First-principles data

crystal	method	remark	result
a-Zr0.67Ti0.33O2	r²SCAN+rVV10	a learned potential made the glass	harmonic specific heat at 100 K 0.188 J g⁻¹ K⁻¹; harmonic specific heat at 150 K 0.304 J g⁻¹ K⁻¹; harmonic specific heat at 200 K 0.396 J g⁻¹ K⁻¹; harmonic specific heat at 250 K 0.463 J g⁻¹ K⁻¹; harmonic specific heat at 300 K 0.512 J g⁻¹ K⁻¹; harmonic specific heat at 400 K 0.575 J g⁻¹ K⁻¹
a-As0.23Te0.41Se0.36	r²SCAN+rVV10	a learned potential made the glass	harmonic specific heat at 500 K 0.251 J g⁻¹ K⁻¹; harmonic specific heat at 600 K 0.252 J g⁻¹ K⁻¹
a-Si0.29As0.38Se0.33	r²SCAN+rVV10	a learned potential made the glass	harmonic specific heat at 500 K 0.382 J g⁻¹ K⁻¹; harmonic specific heat at 600 K 0.387 J g⁻¹ K⁻¹
a-Sn0.69Si0.23In0.08O1.96	r²SCAN+rVV10	a learned potential made the glass	harmonic specific heat at 500 K 0.496 J g⁻¹ K⁻¹; harmonic specific heat at 600 K 0.517 J g⁻¹ K⁻¹
amorphous Ti49Ge34Al17 oxide	r²SCAN+rVV10	a learned potential made the glass	harmonic specific heat at 500 K 0.751 J g⁻¹ K⁻¹; harmonic specific heat at 600 K 0.783 J g⁻¹ K⁻¹
a-B0.5Si0.5O1.75	r²SCAN+rVV10	a learned potential made the glass; the cells have voids	harmonic specific heat at 500 K 1.07 J g⁻¹ K⁻¹; harmonic specific heat at 600 K 1.16 J g⁻¹ K⁻¹
a-Ga0.12As0.33Se0.55	r²SCAN+rVV10	a learned potential made the glass	harmonic specific heat at 100 K 0.225 J g⁻¹ K⁻¹; harmonic specific heat at 150 K 0.269 J g⁻¹ K⁻¹; harmonic specific heat at 200 K 0.291 J g⁻¹ K⁻¹; harmonic specific heat at 250 K 0.303 J g⁻¹ K⁻¹; harmonic specific heat at 300 K 0.309 J g⁻¹ K⁻¹; harmonic specific heat at 400 K 0.316 J g⁻¹ K⁻¹
amorphous C61Si28H6N5 at 2.060 g/cm³	r²SCAN+rVV10	a learned potential made the glass	harmonic specific heat at 500 K 1.12 J g⁻¹ K⁻¹; harmonic specific heat at 600 K 1.22 J g⁻¹ K⁻¹
amorphous silicon calcium oxynitride (Ca/(Si+Ca) = 0.19, N/(N+O) = 0.38)	r²SCAN+rVV10	a learned potential made the glass; the cells have voids	harmonic specific heat at 100 K 0.237 J g⁻¹ K⁻¹; harmonic specific heat at 150 K 0.386 J g⁻¹ K⁻¹; harmonic specific heat at 200 K 0.515 J g⁻¹ K⁻¹; harmonic specific heat at 250 K 0.623 J g⁻¹ K⁻¹; harmonic specific heat at 300 K 0.712 J g⁻¹ K⁻¹; harmonic specific heat at 400 K 0.846 J g⁻¹ K⁻¹
a-Ta0.61Ti0.39O2.305	r²SCAN+rVV10	a learned potential made the glass	harmonic specific heat at 100 K 0.148 J g⁻¹ K⁻¹; harmonic specific heat at 150 K 0.223 J g⁻¹ K⁻¹; harmonic specific heat at 200 K 0.283 J g⁻¹ K⁻¹; harmonic specific heat at 250 K 0.329 J g⁻¹ K⁻¹; harmonic specific heat at 300 K 0.363 J g⁻¹ K⁻¹; harmonic specific heat at 400 K 0.408 J g⁻¹ K⁻¹
amorphous Al50Ta50 oxide	r²SCAN+rVV10	a learned potential made the glass	harmonic specific heat at 100 K 0.144 J g⁻¹ K⁻¹; harmonic specific heat at 150 K 0.224 J g⁻¹ K⁻¹; harmonic specific heat at 200 K 0.290 J g⁻¹ K⁻¹; harmonic specific heat at 250 K 0.342 J g⁻¹ K⁻¹; harmonic specific heat at 300 K 0.383 J g⁻¹ K⁻¹; harmonic specific heat at 400 K 0.438 J g⁻¹ K⁻¹
a-Al0.57Si0.43O1.715	r²SCAN+rVV10	a learned potential made the glass	harmonic specific heat at 500 K 0.994 J g⁻¹ K⁻¹; harmonic specific heat at 600 K 1.05 J g⁻¹ K⁻¹
amorphous Zr0.68Nb0.22B0.1 alloy	r²SCAN	a learned potential made the glass	harmonic specific heat at 100 K 0.198 J g⁻¹ K⁻¹; harmonic specific heat at 150 K 0.239 J g⁻¹ K⁻¹; harmonic specific heat at 200 K 0.260 J g⁻¹ K⁻¹; harmonic specific heat at 250 K 0.272 J g⁻¹ K⁻¹; harmonic specific heat at 300 K 0.279 J g⁻¹ K⁻¹; harmonic specific heat at 400 K 0.287 J g⁻¹ K⁻¹
Hf17.3Al9.8Ta6.8O66.2 glass	r²SCAN+rVV10	a learned potential made the glass	harmonic specific heat at 100 K 0.128 J g⁻¹ K⁻¹; harmonic specific heat at 150 K 0.194 J g⁻¹ K⁻¹; harmonic specific heat at 200 K 0.248 J g⁻¹ K⁻¹; harmonic specific heat at 250 K 0.289 J g⁻¹ K⁻¹; harmonic specific heat at 300 K 0.321 J g⁻¹ K⁻¹; harmonic specific heat at 400 K 0.362 J g⁻¹ K⁻¹
amorphous Si91Y9 oxynitride with 17% N	r²SCAN+rVV10	a learned potential made the glass	harmonic specific heat at 500 K 0.891 J g⁻¹ K⁻¹; harmonic specific heat at 600 K 0.950 J g⁻¹ K⁻¹
a-Ge0.28Sb0.05Te0.24Se0.43	r²SCAN+rVV10	a learned potential made the glass	harmonic specific heat at 100 K 0.198 J g⁻¹ K⁻¹; harmonic specific heat at 150 K 0.231 J g⁻¹ K⁻¹; harmonic specific heat at 200 K 0.248 J g⁻¹ K⁻¹; harmonic specific heat at 250 K 0.256 J g⁻¹ K⁻¹; harmonic specific heat at 300 K 0.261 J g⁻¹ K⁻¹; harmonic specific heat at 400 K 0.267 J g⁻¹ K⁻¹
a-Ge0.24Si0.1Te0.25Se0.41	r²SCAN+rVV10	a learned potential made the glass	harmonic specific heat at 500 K 0.288 J g⁻¹ K⁻¹; harmonic specific heat at 600 K 0.290 J g⁻¹ K⁻¹
a-In0.75Sn0.25O1.63	r²SCAN+rVV10	a learned potential made the glass	harmonic specific heat at 500 K 0.419 J g⁻¹ K⁻¹; harmonic specific heat at 600 K 0.431 J g⁻¹ K⁻¹
a-Ti0.6Si0.2La0.14Hf0.06O1.93	r²SCAN+rVV10	a learned potential made the glass	harmonic specific heat at 500 K 0.664 J g⁻¹ K⁻¹; harmonic specific heat at 600 K 0.692 J g⁻¹ K⁻¹
a-Hf0.56Zr0.44Ox	r²SCAN+rVV10	a learned potential made the glass	harmonic specific heat at 100 K 0.133 J g⁻¹ K⁻¹; harmonic specific heat at 150 K 0.204 J g⁻¹ K⁻¹; harmonic specific heat at 200 K 0.259 J g⁻¹ K⁻¹; harmonic specific heat at 250 K 0.300 J g⁻¹ K⁻¹; harmonic specific heat at 300 K 0.330 J g⁻¹ K⁻¹; harmonic specific heat at 400 K 0.368 J g⁻¹ K⁻¹
amorphous zirconium lanthanum oxynitride (La/(Zr+La) = 0.08, N/(N+O) = 0.12)	r²SCAN+rVV10	a learned potential made the glass	harmonic specific heat at 100 K 0.171 J g⁻¹ K⁻¹; harmonic specific heat at 150 K 0.269 J g⁻¹ K⁻¹; harmonic specific heat at 200 K 0.344 J g⁻¹ K⁻¹; harmonic specific heat at 250 K 0.399 J g⁻¹ K⁻¹; harmonic specific heat at 300 K 0.438 J g⁻¹ K⁻¹; harmonic specific heat at 400 K 0.488 J g⁻¹ K⁻¹
a-Nb0.35Ta0.24Ti0.16Te0.25O2.295	r²SCAN+rVV10	a learned potential made the glass	harmonic specific heat at 100 K 0.173 J g⁻¹ K⁻¹; harmonic specific heat at 150 K 0.255 J g⁻¹ K⁻¹; harmonic specific heat at 200 K 0.319 J g⁻¹ K⁻¹; harmonic specific heat at 250 K 0.367 J g⁻¹ K⁻¹; harmonic specific heat at 300 K 0.402 J g⁻¹ K⁻¹; harmonic specific heat at 400 K 0.449 J g⁻¹ K⁻¹
a-Hf0.53Al0.47O1.765	r²SCAN+rVV10	a learned potential made the glass	harmonic specific heat at 500 K 0.442 J g⁻¹ K⁻¹; harmonic specific heat at 600 K 0.460 J g⁻¹ K⁻¹
a-Sb0.59Te0.41	r²SCAN+rVV10	a learned potential made the glass	harmonic specific heat at 100 K 0.170 J g⁻¹ K⁻¹; harmonic specific heat at 150 K 0.186 J g⁻¹ K⁻¹; harmonic specific heat at 200 K 0.192 J g⁻¹ K⁻¹; harmonic specific heat at 250 K 0.195 J g⁻¹ K⁻¹; harmonic specific heat at 300 K 0.197 J g⁻¹ K⁻¹; harmonic specific heat at 400 K 0.199 J g⁻¹ K⁻¹